DFT results

compound	symmetry	case	method	remark	result
orthorhombic Ca3AlP3	Pnma	Al(P) center, 4c site (0.04, 0.25, 0.35)	DD-RSH-CAM	-	(+/2+) thermodynamic transition level above the valence band edge 0.42 eV; (+/2+) thermodynamic transition level below the conduction band edge 1.32 eV; (0/+) thermodynamic transition level above the valence band edge 0.62 eV; (0/+) thermodynamic transition level below the conduction band edge 1.12 eV; (−/0) thermodynamic transition level above the valence band edge 1.06 eV; (−/0) thermodynamic transition level below the conduction band edge 0.67 eV
beta-potassium tetrahydridoborate	-	Ge(B) center	HSE06	further charges may be stable	(−/+) thermodynamic transition level above the valence band edge 5.23 eV; (−/+) thermodynamic transition level below the conduction band edge 2.17 eV